Calculated properties

zirconium nickel stannide half-Heusler; r2SCAN; volume of the conventional unit cell: 228.6 Å³; number of atoms in the cell: 12; volume per atom: 19.05 Å³
CsAuBr3 perovskite [I4/mmm]; PBE; cell volume V: 743.4 Å³; number of atoms in the cell: 20
Pt3Cu [R-3m]; r2SCAN; volume of the conventional unit cell (hexagonal axes, 12 atoms): 173.7 Å³
CaY [R-3m]; r2SCAN+rVV10; unit cell volume (hexagonal axes): 443.5 Å³; number of formula units Z: 6
VMnRu2 [Fm-3m]; r2SCAN; volume of the unit cell: 214.7 Å³; number of formula units Z: 4; volume per atom: 13.42 Å³
Mg8ScPt6 [R-3]; PBEsol; unit cell volume (hexagonal axes): 830.9 Å³; number of formula units Z: 3
YPt2Au3 [Imm2]; r2SCAN+SOC; volume of the unit cell (Z = 2): 221.5 Å³
Co2NiGa [I-4m2]; PBE; volume of the unit cell: 92.00 Å³; number of formula units Z: 2; volume per atom: 11.50 Å³
Mg4ScAg [P4/mmm]; AM05; unit-cell volume (Z = 1): 126.0 Å³; volume per atom: 21.00 Å³
Sn2GeSi [P3m1]; PET-OMAD-S (machine-learned potential); volume of the unit cell: 220.9 Å³; number of formula units Z: 2
TaNb5N6 [P-62m]; CHGNet 0.3.0 (machine-learned potential); unit cell volume: 130.3 Å³; number of formula units Z: 1
vanadyl molybdate (VMoO5) [P4/n]; HSE06+D3 (remark: D3 may have made this false); unit-cell volume (14 atoms): 182.3 Å³
Ti [P6/mmm]; PBE; cell volume V: 51.30 Å³; number of atoms in the cell: 3
CdIn3Sn2 [P4/mmm]; r2SCAN; cell volume V: 156.7 Å³; number of atoms in the cell: 6
Zr2PdBi3 [P-4m2]; PBEsol; unit-cell volume (Z = 1): 141.0 Å³
MgLa2Zn3Al4 [P-4m2]; HSE06; unit cell volume: 210.4 Å³; number of formula units Z: 1
Nb4AlC2 [P63/mmc]; r2SCAN; cell volume: 201.0 Å³; number of atoms in the cell: 14
MgNi4O8 [R-3m]; r2SCAN+U; unit cell volume (hexagonal axes): 404.8 Å³; number of atoms in the cell: 39
12R-Ba4ZrRu3O12; MACE-MPA-0 (machine-learned potential); conventional cell volume (hexagonal axes): 879.6 Å³; number of formula units Z: 3; volume per atom: 14.66 Å³
HfTa2VO8 [C222]; r2SCAN; volume of the unit cell: 313.5 Å³; number of atoms in the cell: 24
Pt2PbSn2 [P63/mmc]; LDA; cell volume (10 atoms): 216.4 Å³
Sr3Ga4O9 [P-1]; r2SCAN; unit cell volume (32 atoms): 484.5 Å³; volume per atom: 15.14 Å³
chalcopyrite AgInS2 [I-42d]; PBEsol; volume of the unit cell: 381.1 Å³; number of formula units Z: 4
Pb2HgSnTe4 [P2/m]; r2SCAN; conventional cell volume: 260.1 Å³; number of atoms in the cell: 8; volume per atom: 32.52 Å³
SnW2Se4Te2 [P3m1]; r2SCAN+rVV10; cell volume: 215.5 Å³; number of atoms in the cell: 9
ordered Mg0.5Zn0.5GeO3 [Cm]; rigid-ion Morse (force field); conventional cell volume (20 atoms): 217.2 Å³
CsRb3K2As2 [P3m1]; r2SCAN; cell volume V: 333.3 Å³; number of formula units Z: 1; volume per atom: 41.67 Å³
ordered NiGe0.5Si0.5 [Pmm2]; PET-OMat-S (machine-learned potential); unit-cell volume (4 atoms): 49.64 Å³
Cd3STe2 [P-3m1]; PET-OMAD-S (machine-learned potential); unit cell volume: 146.7 Å³; number of atoms in the cell: 6; volume per atom: 24.46 Å³
Co2Ga3 [P-3m1]; SevenNet-0 (machine-learned potential); unit-cell volume (5 atoms): 68.53 Å³
MnPt2Ni2 [C2/m]; r2SCAN+rVV10; conventional cell volume: 132.4 Å³; number of atoms in the cell: 10
B3Al2P4As [R3m]; PET-MAD-S 1.6 (machine-learned potential); unit-cell volume (hexagonal axes, Z = 3): 457.9 Å³; volume per atom: 15.26 Å³